* AgIO4 (I41/a): DFT-r2SCAN band gap pressure coefficient -73.3 meV/GPa, computed hydrostatic deformation potential of the gap (dE_g/dlnV) 3.81 eV, computed V(∂Eg^dir/∂V) 3.79 eV, bulk modulus 52.0 GPa
* chalcopyrite As₂BeGe: HSE06+D3 computed band gap 1.2 eV
* rhombohedral BaF₆V (R3̄m): SevenNet-0 (machine-learned potential) wavenumber of the lowest-lying optical phonon at the Brillouin zone centre (negative if imaginary) 16.22 cm⁻¹
* C4H14CaN2O7 (P-1), electrons: r2SCAN + SOC maximum S²σ/τ at 300 K 5.9 ×10¹⁰ W/(m K² s), maximum S²σ/τ at 600 K 8.4 ×10¹⁰ W/(m K² s), maximum S²σ/τ at 900 K 9.4 ×10¹⁰ W/(m K² s)